Simulation summary

Crystal; Symmetry; Case; Functional; Remark; Result
ZnBr2 (zinc bromide); I4_1/acd; Li_Zn, in the growth that favours it most; r2SCAN+rVV10 with HSE06 band edges; further charges may be stable; "defect formation energy at the valence band maximum (q = 0) 2.25 eV; defect formation energy at the valence band maximum (q = -1) 3.07 eV"
Sr2ZnMoO6; I4/m; Zn vacancy, in the growth that favours it most; r2SCAN with HSE06 band edges; further charges may be stable; "defect formation energy at the valence band maximum (q = +1) 1.95 eV; defect formation energy at the valence band maximum (q = 0) 3.81 eV; defect formation energy at the valence band maximum (q = -2) 5.71 eV"